Simulation summary

- AgMg3S4 [Pm-3m]: r2SCAN meta-GGA elastic constant (C11) 153 GPa, elastic constant (C12) 48.3 GPa, elastic constant (C44) 46.8 GPa
- Sr6CuRu2O12 [C2/m]: r2SCAN meta-GGA elastic constant (C44) 63.9 GPa, elastic constant (C55) 63.4 GPa, elastic constant (C66) 22.1 GPa, elastic constant (C15) -0.1 GPa, elastic constant (C25) 0.0 GPa, elastic constant (C35) 0.4 GPa
- MgSe2O7 [P-1]: r2SCAN meta-GGA elastic constant (C45) -11.0 GPa, elastic constant (C46) -4.0 GPa, elastic constant (C56) 3.4 GPa
- Fe3Co [Cmmm]: r2SCAN meta-GGA elastic constant (C11) 279 GPa, elastic constant (C12) 146 GPa, elastic constant (C13) 151 GPa, elastic constant (C22) 288 GPa, elastic constant (C23) 156 GPa, elastic constant (C33) 287 GPa
- Ga3AsTeSe2 [Cm]: r²SCAN+rVV10 and r²SCAN elastic constant (C46) 5.3 GPa
- BaMnSe2 [P21/c]: r²SCAN+rVV10 elastic constant (C11) 62.1 GPa, elastic constant (C12) 38.6 GPa, elastic constant (C13) 22.6 GPa, elastic constant (C22) 87.0 GPa, elastic constant (C23) 32.1 GPa, elastic constant (C33) 53.4 GPa
- TbWO4Br [P-1]: r2SCAN meta-GGA elastic constant (C11) 84.1 GPa, elastic constant (C12) 8.8 GPa, elastic constant (C13) 35.5 GPa, elastic constant (C22) 123 GPa, elastic constant (C23) 19.5 GPa, elastic constant (C33) 116 GPa
- HfNbGe2Sb2 [P4mm]: r2SCAN meta-GGA elastic constant (C11) 208 GPa, elastic constant (C12) 75.6 GPa, elastic constant (C13) 64.6 GPa, elastic constant (C33) 249 GPa, elastic constant (C44) 81.4 GPa, elastic constant (C66) 112 GPa
- Ta6CrRu [I4/mmm]: r2SCAN meta-GGA elastic constant (C11) 349 GPa, elastic constant (C12) 184 GPa, elastic constant (C13) 164 GPa, elastic constant (C33) 318 GPa, elastic constant (C44) 94.8 GPa, elastic constant (C66) 95.4 GPa
- Ca3Ga3NbSi2O14 [P321]: r2SCAN meta-GGA elastic constant (C11) 159 GPa, elastic constant (C12) 76.8 GPa, elastic constant (C13) 77.8 GPa, elastic constant (C33) 226 GPa, elastic constant (C44) 30.1 GPa, elastic constant (C14) 0.9 GPa
- silver trifluoride [P6_122]: r2SCAN meta-GGA elastic constant (C11) 45.2 GPa, elastic constant (C12) 26.5 GPa, elastic constant (C13) 33.3 GPa, elastic constant (C33) 72.1 GPa, elastic constant (C44) 23.1 GPa
- Pd4Zn3Al [I4/mmm]: r2SCAN meta-GGA elastic constant (C11) 252 GPa, elastic constant (C12) 73.1 GPa, elastic constant (C13) 164 GPa, elastic constant (C33) 159 GPa, elastic constant (C44) 82.7 GPa, elastic constant (C66) -0.7 GPa
- CaRuO3 [P6322]: PBEsol+U elastic constant (C11) 264 GPa, elastic constant (C12) 67.1 GPa, elastic constant (C13) 63.7 GPa, elastic constant (C22) 151 GPa, elastic constant (C23) 79.8 GPa, elastic constant (C33) 149 GPa
- Y6SiSe3S2 [C2/m]: r2SCAN meta-GGA elastic constant (C44) 68.4 GPa, elastic constant (C55) 68.6 GPa, elastic constant (C66) 52.3 GPa, elastic constant (C15) -23.8 GPa, elastic constant (C25) 23.5 GPa, elastic constant (C35) 0.2 GPa
- Ba4GaGe3 [Pmm2]: r2SCAN meta-GGA elastic constant (C44) 16.7 GPa, elastic constant (C55) 12.0 GPa, elastic constant (C66) 35.7 GPa
- Nb2MnRh3 [Cmmm]: r2SCAN meta-GGA elastic constant (C44) 105 GPa, elastic constant (C55) 106 GPa, elastic constant (C66) 121 GPa
- Pd5Au [Cmmm]: r2SCAN meta-GGA elastic constant (C44) 67.6 GPa, elastic constant (C55) 71.5 GPa, elastic constant (C66) 71.7 GPa
- V2CoRh3 [Cmmm]: r2SCAN meta-GGA elastic constant (C44) 130 GPa, elastic constant (C55) 151 GPa, elastic constant (C66) 192 GPa
- Sr2NiSi2 [C2/m]: r2SCAN meta-GGA elastic constant (C55) 30.7 GPa, elastic constant (C66) 19.7 GPa, elastic constant (C15) 6.7 GPa, elastic constant (C25) 9.6 GPa, elastic constant (C35) -15.4 GPa
- YMn2Ge2 [I4/mmm]: r2SCAN meta-GGA elastic constant (C11) 156 GPa, elastic constant (C12) 47.4 GPa, elastic constant (C13) 49.8 GPa, elastic constant (C33) 157 GPa, elastic constant (C44) 50.0 GPa, elastic constant (C66) 49.7 GPa
- C2H20CuLi2N6O22P6 [P-1]: r²SCAN+rVV10 elastic constant (C45) -0.9 GPa, elastic constant (C46) 6.6 GPa, elastic constant (C56) 5.4 GPa
- SrMoSiO5 [C2/c]: r²SCAN+U elastic constant (C46) 12.0 GPa
- CuFeCrO4 [P4_122]: r²SCAN+U elastic constant (C11) 316 GPa, elastic constant (C12) 143 GPa, elastic constant (C13) 139 GPa, elastic constant (C33) 187 GPa, elastic constant (C44) 84.7 GPa, elastic constant (C66) 79.3 GPa
- LaCrO3 [Pnma]: r²SCAN+U elastic constant (C44) 97.7 GPa, elastic constant (C55) 110 GPa, elastic constant (C66) 93.0 GPa